Calculated properties

Measurements on unstrained MgSiO3 (clinoenstatite) find a refractive index of 1.654 (at 589 nm, single listed index). We ran HSE06+BSE on MgSiO3 post-perovskite (Cmcm) (+1% uniaxial strain along [010]) and found that its lowest direct exciton binding energy is 0.480 eV, its lowest bright exciton energy is 6.446 eV and its 589 nm refractive index with excitonic contributions included is 1.810.
Experimentally, ThO2 (thorianite, fluorite type, Fm-3m) at ambient pressure has a refractive index of 2.2 (at 589 nm, natural mineral, index varies). When cubic ThO2 (at 3 GPa) is calculated with HSE06+BSE (remark: doubtful), the lowest direct exciton binding energy is 0.518 eV and the 589 nm refractive index with excitonic contributions included is 2.187.
When wolframite InNbO4 is calculated with HSE06+BSE, the lowest direct exciton binding energy is 0.769 eV, the lowest bright exciton energy is 4.268 eV and the 589 nm refractive index with excitonic contributions included is 2.262.
We ran HSE06+BSE on Ba2CN2Br2 (C2/m) (-1.5% biaxial strain in the (001) plane) and found that its lowest direct exciton binding energy is 1.145 eV and its 589 nm refractive index with excitonic contributions included is 1.997.
We ran HSE06+BSE on C10H22 (P-1) (at 1.5 GPa) and found that its lowest direct exciton binding energy is 1.553 eV, its lowest bright exciton energy is 7.125 eV and its 589 nm refractive index with excitonic contributions included is 1.748.
We ran HSE06+BSE on SnGe3O6 (R3) (at 0.5 GPa) (remark: doubtful: the reference from which the result counts may be unsound) and found that its lowest direct exciton binding energy is 0.428 eV.